{"formula": "Ca3Ag9Ga2", "sg": "Immm", "xc": "r²SCAN", "hull distance [meV per atom]": 70, "cohesive energy per atom [eV per atom]": 2.90, "density of states at the Fermi level [per eV per atom]": 0.35, "Sommerfeld constant without mass enhancement [mJ/(mol K²)]": 11.6, "D_calc [g/cm3]": 6.95}